DFT results

rVV10 run on monoclinic Hf2ZrTeS4Se in Cm finished: ΔEf = -1.47 eV atom⁻¹
r2SCAN run on monoclinic Si in P2_1/m finished: valence-band separation Ev1 − Ev2 = 0.33 eV
r2SCAN run on CoIr in Pmma finished: magnetic moment per atom = 0.00 μB per atom
r2SCAN run on trigonal La3YAl8 (10-10) in P3m1, terminated by LaYAl over 2 Al and, on the other side, terminated by La2Al over 2 Al finished: mean E_surf = 1.13 J m-2, mean tensile surface stress averaged over in-plane directions = 2.1 N/m
HSE06 run on trigonal Pd2Ni2AgIn5 (11-20) in P3m1, film 8.8 angstroms in thickness (remark: doubtful: it includes the strain energy of another functional's geometry) finished: surface energy γ = 0.98 J m-2
r2SCAN run on orthorhombic BaAgZn3 in Fmm2 finished: C11 = 54.5 GPa, C12 = 50.1 GPa, C13 = 42.6 GPa, C22 = 52.5 GPa, C23 = 45.3 GPa, C33 = 58.5 GPa
r2SCAN+rVV10 run on Au0.722Bi1.278Se3 in R-3m, random solid solution (remark: The cell didn't keep the structure that is given, since its atoms moved up to 1.1 Å from their sites and its layers have bonded to each other (one Se-Se contact between them has closed from 3.48 to 2.35 Å), so its values are those of a distorted form) finished: mean Bi–Se bond distance in the given structure = 3.00 Å, mean Au–Se bond distance in the given structure = 2.84 Å
r2SCAN+rVV10 run on Ga2Te5 in P4/mcc, (110) surface finished: surface energy γ = 0.21 J m-2